First-principles data

crystal  space group  case  method  remark  result
Ga₂O₃  C2/m  diffusion of interstitial Cr, β-phase, q=+3, unpaired electrons: 3  HSE06 hybrid DFT  In r2SCAN a form with the displaced host atom further from the guest, or the host further rearranged, lies up to 0.3 eV below the lowest compact form; By the program's test, r2SCAN's top is a crossing of two electronic states, and not a smooth saddle  migration energy barrier along the [0 0 1] direction 1.44 eV
Cs2TlVF6  R-3m  -  r²SCAN+U  -  formation enthalpy -2.9 eV/atom
Mg₀.₇₄₃Hg₀.₂₅₇Te  F4̄3m  random substitutional alloy  r²SCAN+rVV10  -  formation enthalpy -0.8 eV/atom
ScRuSn₂  I4/mmm  -  r2SCAN meta-GGA  -  density of states at the Fermi level with spin-orbit coupling 0.39 per eV per atom
TiIr₂  Immm  (013) surface  r2SCAN meta-GGA  -  surface energy σ 1.3 J/m^2
alpha-Hf2O(PO4)2  C2/m  holes  HSE06+SOC  -  300 K Seebeck coefficient when doped to 1e+18 carriers per cubic centimeter 707 μV K⁻¹; 300 K Seebeck coefficient when doped to 1e+19 carriers per cubic centimeter 509 μV K⁻¹; 300 K Seebeck coefficient when doped to 1e+20 carriers per cubic centimeter 311 μV K⁻¹; 300 K Seebeck coefficient when doped to 1e+21 carriers per cubic centimeter 125 μV K⁻¹
Ca₂Pt₄CuGe₃  P4̄m2  -  r2SCAN meta-GGA  -  reflectivity (450 nm) 44 %; reflectivity (550 nm) 55 %; reflectivity (633 nm) 60 %; reflectivity (650 nm) 62 %
Ag2Al2TeS3  C2  -  r2SCAN meta-GGA  -  formation enthalpy -0.8 eV/atom
La2Al4O9  Pbam  -  r2SCAN meta-GGA  -  average QTAIM atomic volume of La 19.3 Å³; average QTAIM atomic volume of Al 3.4 Å³; average QTAIM atomic volume of O 14.4 Å³
Ca₂NAt  P6₃/mmc  -  r²SCAN shifted to the HSE06 gap  -  calculated blueshift of the absorption onset from the bandgap 0.15 eV; E_onset (direct absorption, α = 10/μm) 3.32 eV; direct-transition absorption coefficient α(589 nm) 0.00 per μm; photovoltaic efficiency limit of a 0.5 μm film from direct optical transitions 8.6 %
Fm-3m LiF(100) on R-3m GaGeTe(0001)  -  -  r²SCAN+rVV10 with HSE06 band edges  -  valence band discontinuity ΔEv (positive if higher in LiF) -4.64 eV; conduction band discontinuity ΔEc (positive if higher in LiF) 6.40 eV
Eu₂MnSbO₇  Imma  -  r²SCAN+U  -  NN Mn–O separation 1.96 angstrom; NN Sb–O separation 1.98 angstrom; NN Eu–O separation 2.23 angstrom